At the HSE06 hybrid DFT level, Fe₄Cs₆O₉ [C2] shows an electronic band gap at the HSE06 level of 3.72 eV.
According to HSE06 hybrid DFT, EuCO3 [R3m] has an electronic band gap at the HSE06 level of 2.91 eV.